First-principles data

When Sr₃NTe (Cmcm) is calculated with DFT (r2SCAN), the net moment is 0.00 μB/atom. When LaCo₃P₂ (Pmmn) is calculated with DFT (r2SCAN), the net moment is 0.23 μB/atom. When AgNbO₃ (P2₁/c) is calculated with DFT (r2SCAN), the net moment is 0.00 μB/atom. When CoPt₁₂Ga₃ (P4/mmm) is calculated with DFT (r2SCAN), the net moment is 0.23 μB/atom. We ran MGGAC on Eu₄MgSe₂Te₃ (R3m) and found that its net moment is 2.80 μB/atom. We ran r²SCAN+U+rVV10 on MoCl₅ (P1̄) and found that its net moment is 0.17 μB/atom. We ran DFT (r2SCAN) on CuMnAsS4 (Imma) and found that its net moment is 0.43 μB/atom. We ran LDA+U on Eu₄CdSTe₄ (R3m) and found that its net moment is 2.80 μB/atom. We ran r²SCAN+rVV10 on V₂Se (P4/nmm) and found that its net moment is 0.00 μB/atom. We ran HSEsol on GaVO₄ (Cmcm) and found that its net moment is 0.00 μB/atom. We ran PBE+D3 on 1T-TiTe₂ and found that its net moment is 0.00 μB/atom. When ThPdSn (Pnma) is calculated with DFT (r2SCAN) (remark: the magnetic order is undecided), the net moment is 0.06 μB/atom. We ran r²SCAN+rVV10 on SrCuAsF₇ (P2₁/c) and found that its net moment is 0.00 μB/atom. When CoNi4Al5 (P3m1) (-3.6% biaxial strain in the (0001) plane, other dimensions held) is calculated with DFT (PBEsol), the net moment is 0.10 μB/atom. When Sr2ScZrO6 (P21/c) is calculated with DFT (r2SCAN), the net moment is 0.10 μB/atom. When Co₁₆Ni₁₃ (I4̄3m) is calculated with DFT (r2SCAN), the net moment is 1.34 μB/atom.